LDA predicts that PbSn3 (space group Pm-3m, no. 221) has a formation energy of 0.03 eV atom⁻¹. PBEsol+D3 predicts that Sr2SbAsO6 (space group C2/m) (remark: doubtful: it includes the strain energy of another functional's geometry) has a formation energy of -2.13 eV atom⁻¹. r2SCAN gives Zn8VZr3 (space group R3m, no. 160) a formation energy of -0.31 eV atom⁻¹. r²SCAN+rVV10 gives ZnCu2GeTeS3 (space group Cm, no. 8) a formation energy of -0.44 eV atom⁻¹. r2SCAN gives IrSiS (space group P21/c, no. 14) a formation energy of -0.72 eV atom⁻¹. vdW-DF-cx predicts that SnSb2O6 (space group C2/c, no. 15) (remark: doubtful: it includes the strain energy of another functional's geometry) has a formation energy of -1.31 eV atom⁻¹. r2SCAN gives MgSn (space group Pmmn) a formation energy of -0.07 eV atom⁻¹. r2SCAN gives TiAc2BaN4 (space group Cmcm, no. 63) a formation energy of -1.36 eV atom⁻¹.